Calculated properties

LaPdF6 (P-1) / r2SCAN shifted to the HSE06 gap / refractive index at long wavelengths: 1.74 / electronic permittivity: 3.01 / refractive index at 589 nm: 1.77 / birefringence at long wavelengths: 0.147 / birefringence at 589 nm: 0.163 / Abbe number: 22
4H-CdBr₂ / r2SCAN+rVV10 shifted to the HSE06 gap / refractive index at long wavelengths: 2.00 / electronic permittivity: 3.99 / refractive index at 589 nm: 2.05 / birefringence at long wavelengths: 0.029 / birefringence at 589 nm: 0.031 / Abbe number: 26 [lab value: CdBr2 (R-3m): refractive index = 2.027 (at 589 nm, middle principal value)]
monoclinic KGaSe₂ (#15) / r2SCAN+rVV10 shifted to the HSE06 gap / refractive index at long wavelengths: 2.21 / electronic permittivity: 4.90 / refractive index at 589 nm: 2.33 / birefringence at long wavelengths: 0.039 / birefringence at 589 nm: 0.062 / Abbe number: 14
triclinic C₁₂H₁₄O₅S (#2) / r2SCAN+rVV10 shifted to the HSE06 gap / refractive index at long wavelengths: 1.63 / electronic permittivity: 2.66 / refractive index at 589 nm: 1.65 / birefringence at long wavelengths: 0.070 / birefringence at 589 nm: 0.075 / Abbe number: 62
monoclinic Tl₂Co₃F₈ (#12) / r2SCAN+U+rVV10 shifted to the HSE06 gap / refractive index at long wavelengths: 1.68 / electronic permittivity: 2.82 / refractive index at 589 nm: 1.71 / birefringence at long wavelengths: 0.036 / birefringence at 589 nm: 0.045 / Abbe number: 32
orthorhombic Cs₄P₃ (#63) / r2SCAN+rVV10 shifted to the HSE06 gap / refractive index at long wavelengths: 2.73 / electronic permittivity: 7.46 / refractive index at 589 nm: 2.55 / birefringence at long wavelengths: 0.736 / birefringence at 589 nm: 0.842 / onset of direct absorption at 1 per μm: 1.01 eV
CaTi2O4-type MgCr₂O₄ / r2SCAN+U shifted to the HSE06 gap / refractive index at long wavelengths: 2.10 / electronic permittivity: 4.43 / refractive index at 589 nm: 2.15 / birefringence at long wavelengths: 0.020 / birefringence at 589 nm: 0.024 / Abbe number: 31 [lab value: MgCr2O4 (picrochromite, cubic, Fd-3m): refractive index = 2 (at 589 nm)]
cubic Rb₄CaNp₃O₁₂ (#229) / r2SCAN shifted to the HSE06 gap / refractive index at long wavelengths: 2.02 / electronic permittivity: 4.09 / refractive index at 589 nm: 2.08 / Abbe number: 22 / onset of direct absorption at 1 per μm: 4.20 eV / computed onset above band gap: 0.62 eV
triclinic C₉H₁₀BF₄NO₂ (#2) / r2SCAN+rVV10 shifted to the HSE06 gap / refractive index at long wavelengths: 1.72 / electronic permittivity: 2.95 / refractive index at 589 nm: 1.79 / birefringence at long wavelengths: 0.498 / birefringence at 589 nm: 0.629 / Abbe number: 12
C12H14N8S2 (C2/c) / r2SCAN+rVV10 shifted to the HSE06 gap / refractive index at long wavelengths: 1.80 / electronic permittivity: 3.22 / refractive index at 589 nm: 1.84 / birefringence at long wavelengths: 0.162 / birefringence at 589 nm: 0.172 / Abbe number: 28
FeMo3S4 (P-1) / r2SCAN shifted to the HSE06 gap / refractive index at long wavelengths: 4.09 / electronic permittivity: 16.8 / refractive index at 589 nm: 3.98 / birefringence at long wavelengths: 0.247 / birefringence at 589 nm: 0.947 / onset of direct absorption at 1 per μm: 1.30 eV
monoclinic Cs₂Y₂US₆ (#12) / r2SCAN+rVV10 shifted to the HSE06 gap / refractive index at long wavelengths: 2.03 / electronic permittivity: 4.13 / refractive index at 589 nm: 2.10 / birefringence at long wavelengths: 0.113 / birefringence at 589 nm: 0.137 / Abbe number: 20
rhombohedral LiGdSeS (#160) / r2SCAN shifted to the HSE06 gap / refractive index at long wavelengths: 2.44 / electronic permittivity: 5.94 / refractive index at 589 nm: 2.61 / birefringence at long wavelengths: 0.109 / birefringence at 589 nm: 0.143 / onset of direct absorption at 1 per μm: 3.25 eV
tetragonal Na₃UO₄ (#139) / r2SCAN+U shifted to the HSE06 gap / refractive index at long wavelengths: 1.82 / electronic permittivity: 3.33 / refractive index at 589 nm: 1.86 / birefringence at long wavelengths: 0.101 / birefringence at 589 nm: 0.100 / Abbe number: 36
WO(AsO4) (C2/c) / r2SCAN+U shifted to the HSE06 gap / refractive index at long wavelengths: 2.17 / electronic permittivity: 4.70 / refractive index at 589 nm: 2.21 / birefringence at long wavelengths: 0.258 / birefringence at 589 nm: 0.333 / onset of direct absorption at 1 per μm: 1.42 eV
monoclinic SrGeN₂ (#14) / r2SCAN shifted to the HSE06 gap / refractive index at long wavelengths: 2.16 / electronic permittivity: 4.68 / refractive index at 589 nm: 2.23 / birefringence at long wavelengths: 0.056 / birefringence at 589 nm: 0.060 / Abbe number: 25